ZnCdSe2O6 [P21/c, No. 14]; GGA-PBEsol; cell volume V: 246.8 Å³; number of formula units Z: 2
CuTi2Te4 [C2/m, No. 12]; HSEsol+SOC; cell volume V (Z = 2): 323.1 Å³; volume per atom: 23.08 Å³
BaAgGe [P63/mmc, No. 194]; r²SCAN; cell volume V: 173.4 Å³; number of atoms in the cell: 6; volume per atom: 28.90 Å³
YRuPt [Imma]; r²SCAN; cell volume V: 217.8 Å³; number of atoms in the cell: 12
Ga3Al2Bi3Sb2 [C2, No. 5]; CAM-B3LYP; cell volume V (20 atoms): 607.8 Å³
ZnAl2S4 [R3m]; r²SCANh; cell volume V (hexagonal axes): 412.9 Å³; number of formula units Z: 3; volume per atom: 19.66 Å³
Fe2PtPdNi4 [Pmm2]; MACE-MPA-0 (machine-learned potential); cell volume V: 99.82 Å³; number of atoms in the cell: 8
Hf6P3SeS5 [Cm, No. 8]; r²SCAN+D3(BJ); cell volume V (Z = 2): 614.6 Å³; volume per atom: 20.49 Å³
Ca2Bi2Se2S3 [R-3m, No. 166]; r²SCAN; cell volume V (hexagonal axes, Z = 3): 723.6 Å³; volume per atom: 26.80 Å³
B4N2PSb [R3m, No. 160]; rev-vdW-DF2; cell volume V (hexagonal axes, 24 atoms): 255.3 Å³
SiH4 [I-43m, No. 217]; r²SCAN+D3(BJ) (remark: doubtful: two programs disagree under rVV10); cell volume V (10 atoms): 132.3 Å³
La2STeH2 [P-3m1, No. 164]; LDA; cell volume V (6 atoms): 115.6 Å³